Calculated properties

a-In0.4Sn0.34Si0.26O1.8 / r2SCAN+rVV10 (remark: a learned potential made the glass) / electronic dielectric constant 3.73 / static dielectric constant (electronic + ionic) 11.9
a-Si0.51Ca0.49O1.51 / r2SCAN+rVV10 (remark: a learned potential made the glass) / electronic dielectric constant 2.69 / static dielectric constant (electronic + ionic) 8.95
amorphous Hf67La33 oxynitride with 36% N / r2SCAN+rVV10 (remark: a learned potential made the glass) / electronic dielectric constant 5.42 / static dielectric constant (electronic + ionic) 25.7
amorphous Si66Ca21Y13 oxynitride with 29% N / r2SCAN+rVV10 (remark: a learned potential made the glass) / electronic dielectric constant 3.13 / static dielectric constant (electronic + ionic) 9.79
a-In0.84Sn0.06Ga0.05Zn0.05O1.51 / r2SCAN+rVV10 (remark: a learned potential made the glass) / electronic dielectric constant 4.51 / static dielectric constant (electronic + ionic) 16.4
a-Hf0.77Si0.09Zr0.09Ta0.05O2.02 / r2SCAN+rVV10 (remark: a learned potential made the glass) / electronic dielectric constant 4.35 / static dielectric constant (electronic + ionic) 20.1
a-Al0.52Ti0.26Zr0.13Bi0.09O1.7 / r2SCAN+rVV10 (remark: a learned potential made the glass) / electronic dielectric constant 4.01 / static dielectric constant (electronic + ionic) 16.7
a-Si0.36Al0.35Y0.29O1.68 / r2SCAN+rVV10 (remark: a learned potential made the glass) / electronic dielectric constant 2.89 / static dielectric constant (electronic + ionic) 9.28
a-As0.35Sb0.31Te0.13Se0.21 / r2SCAN+rVV10 (remark: a learned potential made the glass) / electronic dielectric constant 17.5 / static dielectric constant (electronic + ionic) 32.8
amorphous Si43N27C21H9 at 2.811 g/cm³ / r2SCAN+rVV10 (remark: a learned potential made the glass) / electronic dielectric constant 5.61 / static dielectric constant (electronic + ionic) 9.63
amorphous Ge31As14Se55 / r2SCAN+rVV10 (remark: a learned potential made the glass) / electronic dielectric constant 8.05 / static dielectric constant (electronic + ionic) 11.8
a-Al0.49Y0.29Hf0.22O1.61 / r2SCAN+rVV10 (remark: a learned potential made the glass) / electronic dielectric constant 3.48 / static dielectric constant (electronic + ionic) 13.6
amorphous Hf58Al42 oxynitride with 35% N / r2SCAN+rVV10 (remark: a learned potential made the glass) / electronic dielectric constant 4.64 / static dielectric constant (electronic + ionic) 18.2
amorphous Al61Si25Ti14 oxide / r2SCAN+rVV10 (remark: a learned potential made the glass) / electronic dielectric constant 2.93 / static dielectric constant (electronic + ionic) 8.44
amorphous Si61B39 oxynitride with 32% N / r2SCAN+rVV10 (remark: a learned potential made the glass) / electronic dielectric constant 2.59 / static dielectric constant (electronic + ionic) 4.61
a-Zr0.81Ti0.19O2 / r2SCAN+rVV10 (remark: a learned potential made the glass) / electronic dielectric constant 4.95 / static dielectric constant (electronic + ionic) 25.7
amorphous Hf75Si25 oxynitride with 16% N / r2SCAN+rVV10 (remark: a learned potential made the glass) / electronic dielectric constant 4.26 / static dielectric constant (electronic + ionic) 16.0
a-Hf0.52Si0.28La0.14Ti0.06O1.93 / r2SCAN+rVV10 (remark: a learned potential made the glass) / electronic dielectric constant 3.78 / static dielectric constant (electronic + ionic) 16.1
a-As-Se-Ge (40 at.% Se and 20 at.% Ge, balance As) / r2SCAN+rVV10 (remark: a learned potential made the glass) / electronic dielectric constant 9.39 / static dielectric constant (electronic + ionic) 12.5
amorphous Si42N35H23 at 2.465 g/cm³ / r2SCAN+rVV10 (remark: a learned potential made the glass) / electronic dielectric constant 5.39 / static dielectric constant (electronic + ionic) 8.81
amorphous Si47N43O10 at 2.589 g/cm³ / r2SCAN+rVV10 (remark: a learned potential made the glass) / electronic dielectric constant 4.83 / static dielectric constant (electronic + ionic) 8.66
a-Te-Ge-S (30 at.% Ge and 20 at.% S, balance Te) / r2SCAN+rVV10 (remark: a learned potential made the glass) / electronic dielectric constant 11.6 / static dielectric constant (electronic + ionic) 21.4
a-Sn0.66Zn0.29Si0.05O1.71 / r2SCAN+rVV10 (remark: a learned potential made the glass) / electronic dielectric constant 4.16 / static dielectric constant (electronic + ionic) 13.8
a-Hf0.65Si0.22Y0.13O1.94 / r2SCAN+rVV10 (remark: a learned potential made the glass) / electronic dielectric constant 3.83 / static dielectric constant (electronic + ionic) 15.2
amorphous Hf53Al47 oxide / r2SCAN+rVV10 (remark: a learned potential made the glass) / electronic dielectric constant 3.73 / static dielectric constant (electronic + ionic) 15.3
a-Ge0.21Te0.12Se0.47S0.2 / r2SCAN+rVV10 (remark: a learned potential made the glass) / electronic dielectric constant 6.75 / static dielectric constant (electronic + ionic) 9.37
a-Ge0.34Si0.23Se0.43 / r2SCAN+rVV10 (remark: a learned potential made the glass) / electronic dielectric constant 10.3 / static dielectric constant (electronic + ionic) 15.2
a-Na2O–SiO2 (20 mol% Na2O, 80 mol% SiO2) / r2SCAN+rVV10 (remark: a learned potential made the glass) / electronic dielectric constant 2.18 / static dielectric constant (electronic + ionic) 5.34
a-Zn0.66Si0.22Ga0.12O1.28 / r2SCAN+rVV10 (remark: a learned potential made the glass) / electronic dielectric constant 3.35 / static dielectric constant (electronic + ionic) 9.70
a-In0.68Sn0.26W0.06O1.72 / r2SCAN+rVV10 (remark: a learned potential made the glass) / electronic dielectric constant 4.43 / static dielectric constant (electronic + ionic) 16.0
a-Si0.2As0.44Se0.36 / r2SCAN+rVV10 (remark: a learned potential made the glass) / electronic dielectric constant 7.46 / static dielectric constant (electronic + ionic) 9.21
amorphous boron-carbon-hydrogen (45 at.% B, 37 at.% C and 18 at.% H, mass density 2.397 g cm⁻³) / r2SCAN+rVV10 (remark: a learned potential made the glass; the glass is under strong stress) / electronic dielectric constant 13.2 / static dielectric constant (electronic + ionic) 22.1